We ran DFT-r2SCAN on Cs$_{4}$Mg$_{3}$H$_{10}$ [Cmce] and found that its distance to the next valence band is 0.00 eV.
When RhSbSe3 [Pnma] is calculated with DFT-r2SCAN, the distance to the next valence band is 0.09 eV.
When TiIrZnAl [F-43m] is calculated with DFT-r2SCAN, the distance to the next valence band is 0.00 eV.
We ran r²SCAN+rVV10 on C2H3Cl3GaN [Pnma] and found that its distance to the next valence band is 0.00 eV.
When Rb3Sm2HoTe6 [C2/m] is calculated with r²SCAN+rVV10, the distance to the next valence band is 0.00 eV.
We ran r²SCAN+rVV10 on CdAt$_{2}$ [R-3m] and found that its distance to the next valence band is 0.00 eV.
When Fr2TiTe3O12 [R-3m] is calculated with DFT-r2SCAN, the distance to the next valence band is 0.00 eV.
When C$_{3}$H$_{7}$CdCl$_{2}$NO$_{2}$ [Pna2$_{1}$] is calculated with r²SCAN+rVV10, the distance to the next valence band is 0.00 eV.
When InSbO$_{3}$ [R-3] is calculated with r²SCAN+rVV10, the distance to the next valence band is 0.57 eV.
We ran DFT-r2SCAN on LaCoS$_{3}$ [Pnma] and found that its distance to the next valence band is 0.14 eV.
We ran DFT-r2SCAN on K$_{3}$AlF$_{6}$ (potassium hexafluoroaluminate) [Fm-3m] and found that its distance to the next valence band is 0.00 eV.
When Ag2CdPdCl6 [P1] is calculated with r²SCAN+rVV10, the distance to the next valence band is 0.14 eV.